r²SCAN run on Sr5MgN2Sb2 (I4/mmm) finished: volume of the unit cell (Z = 2) = 519.1 Å³